- Pd9MnTe2 [P4/mmm, #123]: r2SCAN meta-GGA maximum ρλ over the transport axes 40.7 ×10⁻¹⁶ Ω m², spin polarization of the current -3 %
- SnAg6 [R-3m, #166]: r2SCAN meta-GGA maximum ρλ over the transport axes 12.6 ×10⁻¹⁶ Ω m²